With r²SCAN+rVV10, we obtain for ScZrTc in I4mm (remark: the magnetic order is undecided) a total spin moment of 0.3 μB/formula unit.

Calculations on Rb2PdI5 (rubidium palladium iodide) in P4/mmm with r²SCAN+rVV10 yield a total spin moment of 0.00 μB/formula unit.

Calculations on Ta2Ni3Si Laves phase with r²SCAN yield a total spin moment of 2.9 μB/formula unit.

With r²SCAN, we obtain for NaLaNi3As3O in P4/nmm a total spin moment of 0.00 μB/formula unit.

Calculations on Cs2TlAgCl6 (cesium thallium silver chloride) in Fm-3m with r²SCAN+rVV10 yield a total spin moment of 0.00 μB/formula unit.

With r²SCAN, we obtain for PbTi2SnO6 in R3m a total spin moment of 0.00 μB/formula unit.

With HSE, we obtain for Dy2Ni2Te in P-6m2 (remark: another spin order may be lower) a total spin moment of 11.47 μB/formula unit.

Calculations on Sc2RhGa intermetallic in P4/mmm with r²SCAN yield a total spin moment of 0.00 μB/formula unit.

With LAK, we obtain for Heusler Co2MnSi in Fm-3m a total spin moment of 5.01 μB/formula unit.

With HSE06+D3, we obtain for Ca2CdSb2 (calcium cadmium antimonide) in Pnma a total spin moment of 0.00 μB/formula unit.

With BEEF-vdW, we obtain for Pb3Ni2O5 (lead nickel oxide) in Cmmm (remark: another spin order may be lower) a total spin moment of 0.58 μB/formula unit.

Calculations on Ag2CdGeSe2S2 in C2 with r²SCAN+rVV10 yield a total spin moment of 0.00 μB/formula unit.